Au (111)/SnO₂ (110); r²SCAN+rVV10 (remark: this method failed a lab check: a work of adhesion's change between two substrates); work of separation 1.07 J/m²; work of adhesion (at most twice the metal's surface energy) 1.07 J/m²; contact angle 97.3 degrees
HoAs (100)/BaO (100) interface; r²SCAN+rVV10 (remark: this method failed a lab check: work of separation); work of separation 1.17 J/m²
P-1 In4Sn3O12(001) on P42/nmc HfO2(100); r²SCAN+rVV10; work of separation 1.95 J/m²; shortest distance across 2.00 Å; interface dipole 0.48 eV
Pd₇Se₂ (001)/Cu (100) interface; r²SCAN+rVV10; work of separation 2.67 J/m²; shortest distance across 2.47 Å; contact potential 0.421 eV
NiTe₂ (0001)/BaPdS₂ (010) interface; r²SCAN+rVV10 (remark: this method failed a lab check: work of separation); work of separation 0.443 J/m²
AuSn₄ (110)/HgCdO₂ (100) interface; r²SCAN+rVV10 (remark: this method failed a lab check: work of separation); work of separation 1.01 J/m²
MgS (100)/cubic GeTe (100) interface; r²SCAN+rVV10; work of separation 0.36 J/m²; shortest distance across 3.16 Å; interface dipole -0.27 eV
WSi₂ (001)/Ca₂Si (001) interface; r²SCAN+rVV10 (remark: this method failed a lab check: work of separation); work of separation 1.98 J/m²